Q: What does r2SCAN give for orthorhombic BaTeF₆ (space group Fdd2)?
A: The conventional cell volume is 2041 Å³ and the number of formula units Z is 16.

Q: What does r2SCAN give for hexagonal Ca₃Au₃BiAs₂ (space group P6̄2m)?
A: The conventional cell volume is 205.5 Å³ and the number of formula units Z is 1.

Task: estimate the PET-OMat-S (machine-learned potential) result for hexagonal SrAuAg (space group P6̄m2).
Answer: conventional cell volume (3 atoms) 80.22 Å³

Q: What does PBEsol give for trigonal InAl₂BSb₄ (space group P3m1)?
A: The conventional cell volume (Z = 1) is 221.1 Å³.

Task: estimate the PBEsol result for hexagonal NiAl (space group P6̄m2).
Answer: conventional cell volume 24.36 Å³ and number of formula units Z 1

Q: What does PBEsol give for InGeBi (space group Pnma)?
A: The conventional cell volume is 301.9 Å³ and the number of atoms in the cell is 12.

Task: estimate the r2SCAN result for rhombohedral SrCaIn₄O₈ (space group R3m).
Answer: conventional cell volume (hexagonal axes) 616.1 Å³, number of formula units Z 3 and volume per atom 14.67 Å³

Q: What does r2SCAN give for tetragonal CaCu₂P (space group I4̄m2)?
A: The conventional cell volume (Z = 2) is 144.7 Å³.

Task: estimate the r2SCAN+rVV10 result for dolomite-type BaTi(BO₃)₂.
Answer: conventional cell volume (hexagonal axes, 30 atoms) 355.5 Å³

Task: estimate the r2SCAN result for hexagonal Zr₃CoNi₂Si₃ (space group P6̄2m).
Answer: conventional cell volume (9 atoms) 132.1 Å³ and volume per atom 14.68 Å³

Task: estimate the r2SCAN result for Ca2CoSn5 (space group I-42d).
Answer: conventional cell volume 879.7 Å³, number of formula units Z 4 and volume per atom 27.49 Å³

Task: estimate the PBEsol result for SnPb6Si (space group P3m1).
Answer: conventional cell volume 298.6 Å³ and number of formula units Z 1

Q: What does HSE06 give for orthorhombic AsNbO₄ (space group Cmc2₁)?
A: The conventional cell volume is 314.1 Å³ and the number of formula units Z is 4.

Task: estimate the PBEsol result for triclinic Cd₄Si₃GeN₈ (space group P1).
Answer: conventional cell volume 194.2 Å³, number of formula units Z 1 and volume per atom 12.14 Å³

Task: estimate the r2SCAN+rVV10 result for rock-salt GaTe (space group Fm-3m).
Answer: conventional cell volume (Z = 4) 197.7 Å³

Q: What does r2SCAN give for tetragonal ScSbTe (space group I4/mmm)?
A: The conventional cell volume (12 atoms) is 309.1 Å³.